DFT results

MgIrAs2Se6 (P2_1/m, No. 11) was studied in r2SCAN+rVV10, where its unit cell volume (Z = 4) equals 881.6 Å³. Within SevenNet-l3i5 (machine-learned potential), Hf2Pt12AlGa (I4/mmm, No. 139) is found to have a unit cell volume of 507.5 Å³ and a number of formula units Z of 2. Within r2SCAN+rVV10, K3Al2Sb3 (Cmcm, No. 63) is found to have a unit cell volume of 1084 Å³ and a number of formula units Z of 4. Within PBE, zinc-blende Si0.5Ge0.5 is found to have a unit cell volume of 177.0 Å³ and a number of atoms in the cell of 8. GeSi5 (C2/m, No. 12) was studied in PET-OMat-S (machine-learned potential), where its unit cell volume (24 atoms) equals 501.4 Å³. Within r2SCAN+rVV10, BiMnO3 (R3m) is found to have a unit cell volume (hexagonal axes, 15 atoms) of 186.1 Å³. Within LDA, WN (tungsten mononitride) (Pnma, No. 62) is found to have a unit cell volume (8 atoms) of 77.76 Å³ and a volume per atom of 9.720 Å³. Within PBEsol, Na3BrI2 (P-3m1, No. 164) is found to have a unit cell volume of 183.1 Å³ and a number of formula units Z of 1. Ni (nickel) (I4/mmm, No. 139) was studied in AM05, where its unit cell volume equals 20.87 Å³, its number of atoms in the cell equals 2 and its volume per atom equals 10.44 Å³. Sr4Cd4SbAs3F4 (P4mm, No. 99) was studied in r2SCAN+rVV10, where its unit cell volume (Z = 1) equals 342.6 Å³. Rh4Zn3As (I4/mmm, No. 139) was studied in PET-MAD-S 1.6 (machine-learned potential), where its unit cell volume equals 215.6 Å³ and its number of formula units Z equals 2. Within PBEsol, Fe4CoAl2 (R-3m, No. 166) is found to have a unit cell volume (hexagonal axes, 21 atoms) of 235.3 Å³.